DFT results

[DFT (r2SCAN)] V2Ni9Si [P4/mmm]: V 3d contribution to N(EF) in states per eV per V atom = 2.02, Ni 3d contribution to N(EF) in states per eV per Ni atom = 0.54, Si 3p contribution to N(EF) in states per eV per Si atom = 0.42
[hybrid DFT (HSE06)] tetragonal Pt2MoW [I4/mmm]: calculated E_gap = 0.00 eV